- orthorhombic NaY(SeO3)2 [Pna2_1]: r2SCAN meta-GGA Pugh's ductility index (B/G) 1.69, v_l 4.14 km/s, transverse elastic wave velocity v_t 2.38 km/s, Debye sound velocity v_D 2.64 km/s, T_Debye 321 K, κ_min 0.82 W/m·K
- orthorhombic NaAuS [Ccce]: r2SCAN meta-GGA occupation n_5d per Au atom 9.6, occupied Au 5d band center relative to the valence band maximum -2.90 eV, occupation n_3p per S atom 5.0, occupied S 3p band center relative to the valence band maximum -2.47 eV
- monoclinic CsLa(SeO3)2 [C2/c]: r2SCAN + spin-orbit coupling valence-band spin splitting Δ_v 0.00 meV, valence-band spin-splitting coefficient α 0.00 eV Å, conduction-band spin splitting 0.00 meV, spin-splitting coefficient α for conduction electrons 0.00 eV Å
- KPb2NpCl8 [P2/m]: r2SCAN+rVV10 shifted to the HSE06 gap refractive index at 589 nm at 19° to the c axis 1.84, real part of the refractive index for E ∥ b at 589 nm 1.90, refractive index at 589 nm for light polarized at 19° to a 1.92
- orthorhombic CaBi2O4 [Imma]: r2SCAN meta-GGA hull distance 119 meV atom⁻¹, cohesive energy E_c 4.33 eV per atom, density 7.30 g/cm³, ΔE_f with SOC -1.625 eV per atom
- monoclinic ordered Ba0.25Sr0.5Ca0.25Ir [Pm], 1 + 1 superlattice: r2SCAN meta-GGA average volume per atom 28 Å³/atom
- Ca2In3Si2 [C2/m]: r2SCAN meta-GGA imaginary part of the dielectric constant due to interband transitions at 0.5 eV 85, imaginary part of the dielectric constant due to interband transitions at 0.75 eV 40, imaginary part of the dielectric constant due to interband transitions at 1 eV 33, imaginary part of the dielectric constant due to interband transitions at 1.25 eV 32, imaginary part of the dielectric constant due to interband transitions at 1.5 eV 30, imaginary part of the dielectric constant due to interband transitions at 2 eV 22
- Bi2O3 [P4/nmm], orbitals: Bi O: r2SCAN+D4 layer exfoliation energy 23.9 meV/Å^2, monolayer VBM Bi(s) fraction 20 %, proportion of bismuth p states at the top of the valence band of a free-standing single layer 2 %, monolayer VBM O(s) fraction 0.00 %, proportion of oxygen p states at the top of the valence band of a free-standing single layer 76 %, proportion of bismuth s states at the bottom of the conduction band of a free-standing single layer 4 %
- Mn3Ni7Ge2 [I4/mmm]: r2SCAN meta-GGA average volume per atom 12 Å³/atom
- trigonal Co2PtSb6 [P-31m]: r2SCAN meta-GGA ħω_p 3.47 eV, r.m.s. Fermi speed 4.58 ×10⁵ m/s, figure of merit ρ_0λ 19.6 ×10⁻¹⁶ Ω m², lowest Drude plasma frequency 3.24 eV, largest principal plasma frequency 3.89 eV, electrical resistivity times electron mean free path (ρ·λ) for transport along the best axis 15.3 ×10⁻¹⁶ Ω m²
- rhombohedral Ce8CN3Cl4 [R-3m]: r2SCAN meta-GGA average QTAIM charge of Ce 1.38 e, average QTAIM charge of C -2.04 e, average QTAIM charge of N -1.83 e, average QTAIM charge of Cl -0.88 e
- monoclinic TlSe2Cl6 [C2/c]: r2SCAN+rVV10 ħω_p 0.25 eV, r.m.s. Fermi speed 0.71 ×10⁵ m/s, figure of merit ρ_0λ 621 ×10⁻¹⁶ Ω m², lowest Drude plasma frequency 0.13 eV, largest principal plasma frequency 0.37 eV, electrical resistivity times electron mean free path (ρ·λ) for transport along the best axis 302 ×10⁻¹⁶ Ω m²
- RbPbAs [P63mc]: DFT-LDA (remark: doubtful: it includes the strain energy of another functional's geometry) ΔH_f -0.3 eV per atom
- α-Al2O3 [R-3c], defect pair of a zinc-for-aluminum substitution and interstitial copper: HSE06 hybrid DFT (remark: the host may rearrange around Zn_Al–Cu_i(-2); Zn_Al–Cu_i can rearrange into a lower defect) magnetic moment (q = -2) 0 μ_B
- tetragonal double perovskite Ba2HoTaO6: HSE06 hybrid DFT (remark: 4f levels left out) calculated band-gap energy 5.1 eV
- La3B2N3 [P2/m]: r2SCAN meta-GGA phonon mean free path at 50% cumulative lattice thermal conductivity at 300 K (BTE, r2SCAN) 20.9 nm, four-phonon (4ph) share of scattering among the phonons responsible for heat transport at 300 K from the Peierls–Boltzmann equation in r2SCAN 9.7 %